monoclinic LaIn$_2$AlS$_6$ [No. 15] by r2SCAN+rVV10 shifted to the HSE06 gap => long-wavelength index of refraction 2.37, electronic dielectric constant 5.60, RI at 589 nm 2.51, long-wavelength birefringence 0.066, refractive-index anisotropy at 589 nm 0.057, Abbe value 12
orthorhombic Sr$_2$ZnP$_2$ [No. 36], hole carriers by HSE06 + SOC => Seebeck coefficient (1e+18 cm⁻³ doping, 900 K) 627 uV/K, Seebeck coefficient (1e+19 cm⁻³ doping, 900 K) 430 uV/K, Seebeck coefficient (1e+20 cm⁻³ doping, 900 K) 247 uV/K, Seebeck coefficient (1e+21 cm⁻³ doping, 900 K) 108 uV/K
monoclinic Y$_5$Ge$_2$O$_{12}$ [No. 12] by r2SCAN => maximum atomic magnetic moment μ$_{max}$ 0.13 μ_B, magnetization 0.05 T, magnitude of the spin polarization at the Fermi level 99 %, min(E$_{non}$-FM) − E$_{FM}$ 6 meV per magnetic atom
tetragonal Ba$_2$SnO$_2$Se$_2$ [No. 139] by r2SCAN => average LO phonon energy 37 meV
triclinic C$_9$H$_5$N [No. 2], +0.75% (001) biaxial strain by r2SCANh => computed E$_g$ 3.7 eV
tetragonal Ba$_2$ZnIn$_3$Ga$_4$ [No. 115], neutral indium vacancy (V$_{In}$) (4-fold site), periodic cell with 30 atoms by HSE06 => density of states N(E) averaged over approximately E$_F$ ± 0.4 eV 0.315 states/eV per atom
tetragonal SrLi$_2$O$_2$ [No. 141] by LDA+U => lowest optical phonon frequency at Γ (imaginary shown as negative) -119.8 cm^-1, mean high-frequency relative permittivity 3.510, long-wavelength index of refraction (isotropic average) 1.873, Δn (n$_e$ − n$_o$) -0.049
tetragonal Sr$_5$Cu$_2$O$_8$ [No. 139] by r2SCAN => stiffness matrix element C$_{11}$ 164 GPa, stiffness matrix element C$_{12}$ 126 GPa, stiffness matrix element C$_{13}$ 41.4 GPa, stiffness matrix element C$_{33}$ 215 GPa, stiffness matrix element C$_{44}$ 37.7 GPa, stiffness matrix element C$_{66}$ 94.5 GPa
Ag3GeF7 [R3m] by PBEsol => V/N 13 A^3/atom
orthorhombic GaAl$_2$NAs$_2$ [No. 44] by r2SCAN => ΔH$_f$ -0.6 eV per atom
cubic ordered Si$_{0.875}$Ge$_{0.125}$ [No. 215] by r2SCAN => directionally averaged lattice thermal conductivity κ$_L$ at 300 K 69.76 W m⁻¹ K⁻¹, mean phonon thermal conductivity κ$_{ph}$ at 300 K, excluding phonon-isotope scattering 77.91 W m⁻¹ K⁻¹
orthorhombic calcium metatantalate [No. 60], (010)-oriented surface by r2SCAN => E$_{vac}$ − E$_{VBM}$ 7.5 eV